Simulation summary

Crystal & Space group & Method & Remark & Result \\
\hline
zabuyelite (Li2CO3) & C2/c & rev-vdW-DF2 & - & unit cell volume 235.0 Å³; number of formula units Z 4 \\
rutile ZnF2 & P42/mnm, no. 136 & DFT-PBE & - & cell volume (Z = 2) 73.48 Å³; volume per atom 12.25 Å³ \\
FeCoRh2 & I-4m2 & DFT-r2SCAN & - & unit cell volume (Z = 2) 104.2 Å³ \\
CuSbSe2 & P4mm, no. 99 & PBE+D3(BJ) & - & unit cell volume 90.10 Å³; number of atoms in the cell 4; volume per atom 22.53 Å³ \\
rock salt LiCl & Fm-3m, no. 225 & DFT-PBEsol & - & cell volume V 130.4 Å³; number of formula units Z 4 \\
ordered Si0.5Ge0.5 & P4122, no. 91 & DFT-r2SCAN & - & volume of the conventional unit cell (8 atoms) 171.6 Å³ \\
AlMo & P3m1 & EAM (force field) & - & cell volume V (6 atoms) 102.4 Å³ \\
KTe2Se6 & R-3m & DFT-r2SCAN & - & volume of the unit cell (hexagonal axes, Z = 6) 1879 Å³ \\
Fe4C & Pm-3m, no. 221 & DFT-r2SCAN & doubtful & cell volume (5 atoms) 55.34 Å³ \\
MgSb2S4 & Cmc21 & r²SCAN+rVV10 & - & volume of the unit cell (28 atoms) 674.0 Å³ \\
GeSi5 & R32 & SevenNet-l3i5 (machine-learned potential) & - & cell volume (hexagonal axes, Z = 6) 754.3 Å³ \\
Cu3CSe & Pmmm, no. 47 & DFT-PBE & - & unit-cell volume (5 atoms) 69.69 Å³; volume per atom 13.94 Å³ \\
Cu2HgSnTe2S2 & C2 & r²SCAN+rVV10 & - & cell volume V (16 atoms) 401.4 Å³ \\
InAu5Ge & P4/mmm, no. 123 & DFT-r2SCAN & - & unit cell volume (Z = 1) 131.7 Å³ \\
Zn5Li4 & I4/mmm, no. 139 & DFT-r2SCAN & - & unit-cell volume 255.6 Å³; number of formula units Z 2 \\
Cd2SnSe2S2 & Fmm2 & DFT (LDA) & - & unit cell volume 720.2 Å³; number of formula units Z 4 \\
Ti4N & Pm-3m, no. 221 & SCAN & - & conventional cell volume (5 atoms) 71.84 Å³; volume per atom 14.37 Å³ \\
Ir3EuB2 & P6/mmm, no. 191 & DFT-HSE06 & - & unit cell volume 80.78 Å³; number of formula units Z 1 \\
In2UBr4Cl2 & C2/m & r²SCAN+U & - & unit cell volume 641.0 Å³; number of atoms in the cell 18 \\
MoCs2O2F4 & Imm2, no. 44 & r²SCAN+rVV10 & - & unit-cell volume (18 atoms) 364.3 Å³ \\
Ca3NSb & P63/mmc & r²SCAN+D4+SOC & - & unit cell volume (10 atoms) 238.4 Å³; volume per atom 23.84 Å³ \\
Sr2GeO4 & Fddd, no. 70 & PET-OMat-S (machine-learned potential) & - & unit cell volume 928.0 Å³; number of atoms in the cell 56; volume per atom 16.57 Å³ \\
LaPt12B6 & R-3m & DFT-HSE06 & - & volume of the conventional unit cell (hexagonal axes, Z = 3) 817.5 Å³; volume per atom 14.34 Å³ \\
Ti8Si & C2/m, no. 12 & DFT-r2SCAN & - & conventional cell volume 300.4 Å³; number of formula units Z 2; volume per atom 16.69 Å³ \\
Li4Co3Fe3Sb2O16 & P1 & r²SCAN+U+rVV10 & - & cell volume (Z = 1) 285.0 Å³; volume per atom 10.18 Å³ \\
kotulskite (PdTe) & P63/mmc, no. 194 & DFT-PBEsol & - & conventional cell volume 84.04 Å³; number of formula units Z 2 \\
Zn6S4TeSe & R3, no. 146 & PBE+D3 & - & unit cell volume (hexagonal axes, 36 atoms) 786.3 Å³ \\
Mo2Hf2C3N & Pmmm, no. 47 & DFT-r2SCAN & - & conventional cell volume (8 atoms) 90.81 Å³ \\
CsNa2Pb2Cl7 & I4/mmm & DFT-r2SCAN & - & volume of the conventional unit cell (72 atoms) 2228 Å³; volume per atom 30.94 Å³ \\
Ti3C2As & P63/mmc, no. 194 & DFT-r2SCAN & - & unit-cell volume (12 atoms) 146.3 Å³ \\
InRbTeSe & Imm2, no. 44 & r²SCAN+rVV10 & - & cell volume 270.6 Å³; number of formula units Z 2; volume per atom 33.83 Å³ \\
ZnBeGe2As4 & I-4, no. 82 & PET-MAD-S 1.6 (machine-learned potential) & - & unit cell volume (Z = 2) 339.7 Å³ \\